1. lithium holmium yttrium sulfide (Li₄Ho₃YS₈) (space group R3̄m, No. 166): r²SCAN nearest-neighbour bond length d(Ho–S) 2.72 angstrom, nearest-neighbour bond length d(Li–S) 2.72 angstrom, nearest-neighbour bond length d(Y–S) 2.73 angstrom
2. silver magnesium palladium oxide (Ag₄MgPd₃O₈) (space group C2/m, No. 12): r²SCAN nearest-neighbour bond length d(Pd–O) 2.02 angstrom, nearest-neighbour bond length d(Ag–O) 2.05 angstrom, nearest-neighbour bond length d(Mg–O) 2.09 angstrom
3. barium cadmium phosphide (Ba₂Cd₂P₃) (space group C2/m, No. 12): r2SCAN+rVV10 P–P nearest-neighbor distance 2.25 angstrom, nearest-neighbour bond length d(Cd–P) 2.63 angstrom, nearest-neighbour bond length d(Ba–P) 3.18 angstrom
4. magnesium zinc platinum oxide (MgZnPtO₄) (space group Imma, No. 74): r²SCAN nearest-neighbour bond length d(Zn–O) 1.92 angstrom, nearest-neighbour bond length d(Pt–O) 2.03 angstrom, nearest-neighbour bond length d(Mg–O) 2.04 angstrom
5. Zr2Cu3Zn4 (space group Fmmm): r²SCAN Cu–Cu nearest-neighbor distance 2.46 angstrom, nearest-neighbour bond length d(Cu–Zn) 2.58 angstrom, nearest-neighbour bond length d(Zr–Zn) 2.88 angstrom
6. cesium rubidium thallium bromide (CsRbTl₂Br₈) (space group I4̄, No. 82): r2SCAN+rVV10 nearest-neighbour bond length d(Tl–Br) 2.60 angstrom, nearest-neighbour bond length d(Rb–Br) 3.47 angstrom, nearest-neighbour bond length d(Cs–Br) 3.56 angstrom
7. C1 N3 S3 Sc8 (space group R3̄m, No. 166): r²SCAN nearest-neighbour bond length d(Sc–N) 2.26 angstrom, nearest-neighbour bond length d(Sc–C) 2.29 angstrom, nearest-neighbour bond length d(Sc–S) 2.57 angstrom
8. Ti₆MoFe₅ intermetallic (space group Immm, No. 71): r²SCAN nearest-neighbour bond length d(Ti–Fe) 2.56 angstrom, nearest-neighbour bond length d(Ti–Mo) 2.63 angstrom
9. thallium tin iodide (Tl₂Sn₃I₈) (space group C2/m, No. 12): r2SCAN+rVV10 nearest-neighbour bond length d(Sn–I) 3.07 angstrom, nearest-neighbour bond length d(Tl–I) 3.45 angstrom
10. Ag8 Se6 Te1 (space group Pmn2₁, No. 31): r²SCAN nearest-neighbour bond length d(Te–Se) 2.54 angstrom, nearest-neighbour bond length d(Ag–Se) 2.57 angstrom
11. CuC₅O₂N₂H₃Br (space group Pmc2₁, No. 26): r2SCAN+rVV10 nearest-neighbour bond length d(C–H) 1.07 angstrom, nearest-neighbour bond length d(C–O) 1.26 angstrom, nearest-neighbour bond length d(C–N) 1.33 angstrom, nearest-neighbour bond length d(Cu–N) 2.10 angstrom, nearest-neighbour bond length d(Cu–Br) 2.58 angstrom
12. NdSmGeBr2 (space group P3m1): r2SCAN+rVV10 nearest-neighbour bond length d(Sm–Ge) 2.94 angstrom, nearest-neighbour bond length d(Nd–Ge) 2.96 angstrom, nearest-neighbour bond length d(Sm–Br) 3.00 angstrom, nearest-neighbour bond length d(Nd–Br) 3.04 angstrom
13. Cu3 Ge1 O4 (space group Pmn2₁, No. 31): r2SCAN+U nearest-neighbour bond length d(Ge–O) 1.74 angstrom, nearest-neighbour bond length d(Cu–O) 1.91 angstrom
14. ZrMoMn₄ intermetallic (space group F4̄3m, No. 216): r²SCAN Mn–Mn nearest-neighbor distance 2.52 angstrom, nearest-neighbour bond length d(Mo–Mn) 2.96 angstrom, nearest-neighbour bond length d(Zr–Mn) 2.96 angstrom
15. lanthanum palladium oxide (LaPd₂O₄) (space group I4₁/a, No. 88): r²SCAN nearest-neighbour bond length d(Pd–O) 2.00 angstrom, nearest-neighbour bond length d(La–O) 2.47 angstrom
16. Ba2Ag (space group C2/m): r²SCAN Ag–Ag nearest-neighbor distance 3.02 angstrom, nearest-neighbour bond length d(Ba–Ag) 3.45 angstrom